Simulation summary

Calculations on YPt2Sn2 (P-3m1) with r2SCAN yield a magnetic moment per formula unit of 0.00 μB.
Calculations on orthorhombic AcTe3 (No. 63) with rev-vdW-DF2 yield a magnetic moment per formula unit of 0.00 μB.